Calculated properties

At the r²SCAN+rVV10 level, ThSi2-type YSi2 (space group I4_1/amd) shows a net spin moment of 0.00 μ_B/atom.

According to r²SCAN+rVV10, Be3CuS4 (space group I-42m) has a net spin moment of 0.00 μ_B/atom.

At the r2SCAN meta-GGA level, Fe7Mn2Li2Ge9 (space group Cmmm) shows a net spin moment of 0.35 μ_B/atom.

According to r2SCAN meta-GGA, RbLuF4 (space group Cmcm) has a net spin moment of 0.00 μ_B/atom.

At the DFT (PBE) level, Li5BrCl4 (space group Cmcm) shows a net spin moment of 0.00 μ_B/atom.

According to r2SCAN meta-GGA, NbRuGe (space group Ima2) has a net spin moment of 0.00 μ_B/atom.

According to r2SCAN meta-GGA, SnTiNi2 (space group P6_3/mmc) has a net spin moment of 0.00 μ_B/atom.

According to r2SCAN meta-GGA, ScOCl (space group R-3m) has a net spin moment of 0.00 μ_B/atom.